Computed values

| Crystal | Space group | Case | Theory | Remark | Result |
|---|---|---|---|---|---|
| CdHgZn2S4 | R3m | -4.5% uniaxial strain along [11-20] | PBEsol+U | - | strain energy 9.308 meV/atom; uniaxial stress (tension positive) -2.961 GPa |
| trigonal AgPd2Te3 | P-3m1 | - | r2SCAN | - | interband contribution to ε2 at 3 eV 8.8; interband contribution to ε2 at 5 eV 5.8 |
| trigonal Ba2IrO6Pt | P-3m1 | - | PBEsol | the magnetic order is undecided | maximum atomic magnetic moment μ_max 0.17 μB; μ_0M_s 0.00 T; absolute DOS spin polarization at EF 0.00 %; E(lowest non-FM order) − E(FM) -2 meV per magnetic atom |
| rhombohedral Ag3Se3Y | R-3 | - | r2SCAN | without LO-TO splitting | highest optical phonon frequency at Γ 179 cm⁻¹ |